Computed values

## KRuCl4 [P-1]
r2SCAN+rVV10 results
formation energy: -1.33 eV/atom

## C18H16N2S2 [P-1]
r2SCAN+rVV10 results
formation energy: 0.02 eV/atom

## Na₂NiN₆H₁₄ [I4/m]
r2SCAN+rVV10 results
formation energy: -0.37 eV/atom

## FeLaSi₃ [I4mm]
r2SCAN results
formation energy: -0.47 eV/atom

## Cu7Cd [Fm-3m]
PBEsol results
formation energy: 0.06 eV/atom

## IrCoCa₂ [R3m]
r2SCAN+rVV10 results
formation energy: -0.17 eV/atom

## arsenopyrite-type RhP₂
PET-MAD-S 1.6 (machine-learned potential) results
remark: doubtful: it relaxed to a cell whose proportions differ from the given one's by over 8%
formation energy: -0.47 eV/atom

## YNaO₂ [C2/c]
r2SCAN results
formation energy: -3.07 eV/atom

## CuIrBa₂O₆ [I4/m]
PBEsol results
formation energy: -1.66 eV/atom

## Ba3GeS5 [Pnma]
r2SCAN results
formation energy: -1.88 eV/atom

## AgAuS₄ [P2/c]
r2SCAN results
formation energy: -0.09 eV/atom

## BaCa3O4 [Cmmm]
PBEsol results
formation energy: -2.83 eV/atom

## AgK₂Cl [Cmcm]
GAM results
formation energy: -0.90 eV/atom

## Ag₂Mg₃Ba [P6/mmm]
r2SCAN results
formation energy: -0.18 eV/atom

## In₁₂AgCa₄ [Im3̄m]
r2SCAN results
formation energy: -0.38 eV/atom

## Ga₄InAs₂P₃ [R3m]
HSE06 results
formation energy: -0.44 eV/atom